compound; symmetry; theory; result
Pt; -; r2SCAN+rVV10; volume of the unit cell (4 atoms) 60.89 Å³
GaLiTe2; No. 140; vdW-DF-cx; volume of the unit cell (16 atoms) 417.7 Å³
CuIrTi6; No. 123; DFT (r2SCAN); "volume of the unit cell (8 atoms) 126.7 Å³; volume per atom 15.84 Å³"
HgO4Tl3; No. 221; DFT (r2SCAN); "volume of the unit cell 125.4 Å³; number of formula units Z 1"
Hf3O8Si; No. 12; DFT (PBE); "volume of the unit cell (Z = 2) 274.4 Å³; volume per atom 11.43 Å³"
Co4Cu2Ni; No. 12; EAM (force field); "volume of the unit cell 158.0 Å³; number of atoms in the cell 14"
CoPd2PtS6; No. 148; DFT (r2SCAN); "volume of the unit cell (hexagonal axes) 515.4 Å³; number of formula units Z 3"
2H-S2V; -; r2SCAN+rVV10; volume of the unit cell (Z = 2) 105.5 Å³
CuHg4; No. 139; hybrid DFT (HSE06); volume of the unit cell (10 atoms) 216.8 Å³
GeSSb4Te6; No. 164; HSE06+D3; "volume of the unit cell (12 atoms) 339.6 Å³; volume per atom 28.30 Å³"
Ge2MgPdSr; No. 22; optB86b-vdW; "volume of the unit cell 413.9 Å³; number of formula units Z 4"
AlPd2Ta; No. 123; SCAN+rVV10; "volume of the unit cell 58.80 Å³; number of atoms in the cell 4"